DFT results

Formula & Space group & Method & log-log slope of magnetic moment versus volume & Incompressibility K [GPa] \\
\hline
FeGaGe (iron gallium germanide) & Fddd & r2SCAN & 2.29 & 86.8 \\
SrV2(P2O7)2 & P-1 & r2SCAN+U & 0.09 & 64.7 \\
Sc₄O (scandium oxide) & Cmce & r2SCAN & -0.41 & 79.8 \\
Sc4Mg3Pt & P4/mmm & r2SCAN & 2.11 & 59.7 \\
intermetallic CoPt₂Cu & R3̄m & r2SCAN & 0.29 & 217 \\
Cr(SO₄)₂ & C2/m & r2SCAN+U+rVV10 & 0.13 & 17.9 \\
MnCu2Zn & Fm-3m & r2SCAN & 0.43 & 123 \\
antiperovskite Mn3PdN & Pm-3m & r2SCAN & 0.66 & 136 \\